{"compound": "orthorhombic Cu2CSe3", "space_group": "Cmc21, #36", "method": "r²SCAN+rVV10", "magnetic moment [μB/atom]": 0.00}
{"compound": "monoclinic Mn6S4SeTe", "space_group": "Cm, #8", "method": "DFT (LDA)", "remark": "not the ground state", "magnetic moment [μB/atom]": 2.43}
{"compound": "trigonal ZrVBr6", "space_group": "P-31m, #162", "system": "external pressure of 1.5 GPa", "method": "vdW-DF2", "magnetic moment [μB/atom]": 0.00}
{"compound": "monoclinic Fe2O2(OH)2·H2O", "space_group": "P21, #4", "method": "r²SCAN+U+rVV10", "magnetic moment [μB/atom]": 0.00}
{"compound": "KY2OsO6", "space_group": "P21/c", "method": "DFT (r2SCAN)", "magnetic moment [μB/atom]": 0.00}
{"compound": "orthorhombic ScMnGe2", "space_group": "Pbam, #55", "method": "DFT (r2SCAN)", "magnetic moment [μB/atom]": 0.00}
{"compound": "cubic Rb3CrS4", "space_group": "I-43m, #217", "system": "at the lattice parameters of Rb3CrSe4", "method": "DFT (PBEsol)", "magnetic moment [μB/atom]": 0.12}
{"compound": "monoclinic HfVS2Se2", "space_group": "Cm, #8", "method": "optPBE-vdW", "magnetic moment [μB/atom]": 0.18}
{"compound": "tetragonal YbCuAs2", "space_group": "P4/nmm, #129", "method": "DFT (r2SCAN)", "magnetic moment [μB/atom]": 0.00}
{"compound": "rhombohedral GeSi2Sb", "space_group": "R-3m, #166", "method": "r²SCAN+D4", "magnetic moment [μB/atom]": 0.00}
{"compound": "monoclinic NiAlF6", "space_group": "C2/m, #12", "method": "PBEsol+SOC", "magnetic moment [μB/atom]": 0.13}
{"compound": "FeAlN2", "space_group": "P3m1", "method": "DFT (r2SCAN)", "magnetic moment [μB/atom]": 0.00}